Calculated properties

compound  symmetry  method  stiffness matrix element C11 [GPa]  stiffness matrix element C12 [GPa]  stiffness matrix element C13 [GPa]  stiffness matrix element C22 [GPa]  stiffness matrix element C23 [GPa]  stiffness matrix element C33 [GPa]
Zr2ON2  P1  r2SCAN  348  140  147  339  150  352